orthorhombic TaWN2 (No. 25)
functional: MACE-MPA-0 (machine-learned potential)
unit cell volume (12 atoms): 123.8 Å³
volume per atom: 10.32 Å³

monoclinic GaY5N6 (No. 8)
functional: PET-MAD-S 1.6 (machine-learned potential)
unit cell volume: 392.2 Å³
number of atoms in the cell: 24
volume per atom: 16.34 Å³

Na3SnF7 (Cm)
functional: r2SCAN+rVV10
unit cell volume: 288.9 Å³
number of formula units Z: 2
volume per atom: 13.13 Å³

orthorhombic Ba2TiSnO6 (No. 25)
functional: optB86b-vdW
unit cell volume: 136.0 Å³
number of formula units Z: 1
volume per atom: 13.60 Å³

rhombohedral Cu2PBr (No. 160)
functional: PET-MAD-S 1.6 (machine-learned potential)
unit cell volume (hexagonal axes, Z = 3): 234.2 Å³
volume per atom: 19.52 Å³

tetragonal NbV2In (No. 123)
functional: DFT-PBEsol
unit cell volume (Z = 1): 64.43 Å³

rhombohedral Y2Zr3Zn2 (No. 160)
functional: HISS
unit cell volume (hexagonal axes, 21 atoms): 485.1 Å³

cubic perovskite KNiF3
functional: PBE+D3
unit cell volume (5 atoms): 65.40 Å³

cubic La3Sn (No. 221)
functional: DFT-r2SCAN
unit cell volume: 128.6 Å³
number of formula units Z: 1

tetragonal Ta3NbMo2 (No. 123)
functional: WC
unit cell volume: 101.1 Å³
number of formula units Z: 1

hcp In
functional: DFT (LDA)
unit cell volume (2 atoms): 49.40 Å³

tetragonal K3Ba2Bi3 (No. 121)
functional: r2SCAN+rVV10
unit cell volume: 1364 Å³
number of atoms in the cell: 32
volume per atom: 42.64 Å³

alpha-BiFeO3
functional: r2SCAN+rVV10
unit cell volume (hexagonal axes, 30 atoms): 367.5 Å³

monoclinic Ba2SrZn3O6 (No. 5)
functional: DFT-PBEsol
unit cell volume: 382.1 Å³
number of formula units Z: 2

trigonal LiAlS2 (No. 164)
functional: PET-MAD-S 1.6 (machine-learned potential)
unit cell volume: 63.70 Å³
number of formula units Z: 1

cubic Ag3TaTe2Se2 (No. 216)
functional: r2SCAN+rVV10
unit cell volume: 1956 Å³
number of formula units Z: 8

YPd4Zn3 (R-3m)
functional: DFT-r2SCAN
unit cell volume (hexagonal axes): 384.0 Å³
number of atoms in the cell: 24

tetragonal NiCuAl2 (No. 123)
functional: DFT-PBE
unit cell volume: 50.87 Å³
number of formula units Z: 1
volume per atom: 12.72 Å³

monoclinic SnSi3Ge2N8 (No. 6)
functional: DFT-r2SCAN
unit cell volume (14 atoms): 166.9 Å³

MoCuZn2 (P4/mmm)
functional: PET-OMAD-S (machine-learned potential)
unit cell volume (4 atoms): 53.09 Å³
volume per atom: 13.27 Å³

tetragonal Eu2CdZn (No. 123)
functional: r2SCAN+rVV10
unit cell volume: 107.9 Å³
number of formula units Z: 1

orthorhombic Cs2Sn2Cl5I (No. 38)
functional: MACE-MPA-0 (machine-learned potential)
unit cell volume: 775.1 Å³
number of formula units Z: 2

orthorhombic NaBi(IO3)4 (No. 18)
functional: r2SCAN+rVV10
unit cell volume: 524.2 Å³
number of formula units Z: 2

rhombohedral Fe3GaO6 (No. 146)
functional: r2SCAN+U
unit cell volume (hexagonal axes): 301.5 Å³
number of atoms in the cell: 30